Calculated properties

Rb2CuGeCl5 (Cmc21)
functional: r2SCAN+rVV10
E_hull: 59 meV per atom
cohesion energy: 3.31 eV per atom
mass per unit volume: 3.35 g cm⁻³

CuNiTe2 (P-4m2)
functional: r2SCAN+rVV10
N(E_F) including spin-orbit coupling: 0.73 per eV per atom

(041) NbSe5 surface (Cmcm)
functional: r2SCAN+rVV10
surface energy σ: 0.26 J/m2

LaMoNAs (P4/nmm)
functional: BEEF-vdW
average DOS within approximately ±0.2 eV of the Fermi level: 0.646 states/eV per atom

La6FeGe2 (P-62m)
functional: DFT (r2SCAN)
V_zz at the Fe nucleus: -5.43 ×10²¹ V/m²
electric field gradient asymmetry η at the iron nucleus: 0.15
V_zz at the Ge nucleus: 0.20 ×10²¹ V/m²
electric field gradient asymmetry η at the germanium nucleus: 0.91
magnitude of the Ge quadrupole coupling constant: 0.943 MHz
highest ν_NQR(Ge): 0.146 MHz

V2CrPtN (P4/mmm)
functional: DFT (r2SCAN)
V_zz at the V nucleus: -6.01 ×10²¹ V/m²
electric field gradient asymmetry η at the vanadium nucleus: 0.07
magnitude of the V quadrupole coupling constant: 7.56 MHz
highest ν_NQR(V): 1.62 MHz
V_zz at the Cr nucleus: -3.98 ×10²¹ V/m²
electric field gradient asymmetry η at the chromium nucleus: 0.00

ordered Hf0.5Zr0.5O2 (Pc), Sc substitutional on Hf next to a Ga substitutional on Hf, an ordered alloy
functional: PBE0
remark: the host may rearrange around Ga_Hf–Sc_Hf(0)
transition level (0/2-) above E_v: 1.67 eV

Rb2AgU2S6 (C2/m)
functional: r2SCAN+rVV10
U-site μ_spin magnitude (incl. SOC): 1.42 μ_B
total spin magnetic moment with spin-orbit coupling: 2.79 μB per formula unit

HfTiO4 (P-1)
functional: DFT (r2SCAN)
single-crystal elastic constant C11: 366 GPa
single-crystal elastic constant C12: 146 GPa
single-crystal elastic constant C13: 143 GPa
single-crystal elastic constant C22: 354 GPa
single-crystal elastic constant C23: 96.6 GPa
single-crystal elastic constant C33: 286 GPa

V3Mo6Cr2 (C2/m)
functional: DFT (r2SCAN)
average Bader volume of V: 11.2 Å³
average Bader volume of Mo: 16.6 Å³
average Bader volume of Cr: 13.1 Å³

ZrTi2AuN (P4/mmm)
functional: DFT (r2SCAN)
heat of formation: -1.12 eV per atom

CsSc2Zr14Ga4Si10Sb2 (Cmmm)
functional: DFT (r2SCAN)
mass per unit volume: 5.84 g cm⁻³
energy relative to the most stable decomposition products: 47 meV per atom
cohesion energy: 5.47 eV per atom
DOS at the Fermi level: 0.49 per eV per atom

simple hexagonal Si (P6/mmm)
functional: HSE03
average DOS within approximately ±0.2 eV of the Fermi level: 0.331 states/eV per atom
avg. Fermi velocity v_F: 15.96 10⁵ m/s

Ba2RhPd3In4 (P-4m2)
functional: DFT (r2SCAN)
remark: elastically unstable
single-crystal elastic constant C11: 88.9 GPa
single-crystal elastic constant C12: 50.4 GPa
single-crystal elastic constant C13: 64.0 GPa
single-crystal elastic constant C33: 88.3 GPa
single-crystal elastic constant C44: 8.5 GPa
single-crystal elastic constant C66: -2.3 GPa

NiIn2SnO6 (P21/c)
functional: r2SCAN+U
calculated E_g^dir: 1.40 eV

ordered TiSi0.5Sn0.5 (I-4m2)
functional: optPBE-vdW
remark: without LO-TO splitting
ω_max(Γ): 286 1/cm